{"compound": "WMo2ReS8", "space_group": "Cm, no. 8", "method": "rev-vdW-DF2", "cell volume V (24 atoms) [Å³]": 424.0, "volume per atom [Å³]": 17.67}
{"compound": "YScCuAg", "space_group": "F-43m, no. 216", "method": "r2SCAN", "unit cell volume [Å³]": 328.1, "number of formula units Z": 4, "volume per atom [Å³]": 20.51}
{"compound": "Ga5NAs4", "space_group": "I-4m2, no. 119", "method": "GFN1-xTB (tight binding)", "volume of the unit cell (20 atoms) [Å³]": 427.0, "volume per atom [Å³]": 21.35}
{"compound": "aluminum antimonide", "method": "PBEsol", "unit cell volume (8 atoms) [Å³]": 233.2, "volume per atom [Å³]": 29.16}
{"compound": "YLaSiGeO7", "space_group": "P1, no. 1", "method": "PBEsol", "volume of the conventional unit cell (Z = 1) [Å³]": 155.5, "volume per atom [Å³]": 14.13}
{"compound": "Sr2NBr", "space_group": "R-3m", "method": "PBEsol", "volume of the unit cell (hexagonal axes) [Å³]": 286.5, "number of atoms in the cell": 12}
{"compound": "Hf3NiC", "space_group": "Cmcm", "method": "PET-MAD-S 1.6 (machine-learned potential)", "unit-cell volume [Å³]": 319.2, "number of atoms in the cell": 20, "volume per atom [Å³]": 15.96}
{"compound": "zinc tin arsenide", "space_group": "Fdd2, no. 43", "method": "r2SCAN", "volume of the unit cell [Å³]": 809.2, "number of formula units Z": 8}
{"compound": "Hf6PdSb", "space_group": "Pm-3, no. 200", "method": "LDA", "unit cell volume [Å³]": 155.2, "number of formula units Z": 1, "volume per atom [Å³]": 19.39}
{"compound": "Ti7In2Ga2B8", "space_group": "P-3m1, no. 164", "method": "r2SCAN", "unit-cell volume (Z = 1) [Å³]": 231.4}
{"compound": "ordered Ta0.5Nb0.5W", "space_group": "Immm, no. 71", "method": "PET-OMat-S (machine-learned potential)", "volume of the conventional unit cell (8 atoms) [Å³]": 136.6}
{"compound": "HgCdSTe", "space_group": "R3m, no. 160", "method": "r2SCAN", "volume of the unit cell (hexagonal axes) [Å³]": 366.4, "number of formula units Z": 3}
{"compound": "Ca2Ga2O5", "space_group": "Fmmm", "method": "HSE06", "unit cell volume (72 atoms) [Å³]": 880.5, "volume per atom [Å³]": 12.23}
{"compound": "NbMo2Ru9", "space_group": "P-3m1, no. 164", "method": "PBEsol", "cell volume V (12 atoms) [Å³]": 167.7, "volume per atom [Å³]": 13.97}
{"compound": "LiLuW2O8", "space_group": "P2/c", "method": "r2SCAN", "volume of the unit cell [Å³]": 285.1, "number of formula units Z": 2}
{"compound": "TiNbMo", "space_group": "P3m1, no. 156", "method": "r2SCAN", "unit cell volume [Å³]": 50.07, "number of formula units Z": 1}
{"compound": "CoAgAl5", "space_group": "Cm, no. 8", "method": "PBEsol", "unit cell volume (Z = 2) [Å³]": 209.9}
{"compound": "LiCl·6H2O", "space_group": "P-4", "method": "r2SCAN+D3", "cell volume [Å³]": 158.8, "number of atoms in the cell": 20}
{"compound": "CsInBr3", "space_group": "Fm-3m", "method": "r2SCAN", "cell volume [Å³]": 1531, "number of atoms in the cell": 40, "volume per atom [Å³]": 38.28}
{"compound": "ScPtZn", "space_group": "P-62m, no. 189", "method": "r2SCAN", "cell volume V [Å³]": 155.4, "number of formula units Z": 3}
{"compound": "GaAlP2", "space_group": "P-4m2, no. 115", "method": "LDA", "volume of the conventional unit cell [Å³]": 80.37, "number of formula units Z": 1, "volume per atom [Å³]": 20.09}
{"compound": "ordered InP0.375As0.625", "space_group": "P2, no. 3", "method": "GFN1-xTB (tight binding)", "cell volume V [Å³]": 439.1, "number of atoms in the cell": 16}
{"compound": "Mg2Ga3Al2", "space_group": "P-1, no. 2", "method": "r2SCAN", "cell volume V [Å³]": 127.2, "number of atoms in the cell": 7, "volume per atom [Å³]": 18.17}
{"compound": "B2 ZrRh", "method": "LDA", "unit cell volume [Å³]": 33.62, "number of atoms in the cell": 2}